{"compound": "Hg3Cd2O4", "space_group": "C2/m, #12", "method": "r2SCAN", "total spin moment [μB/formula unit]": 0.00}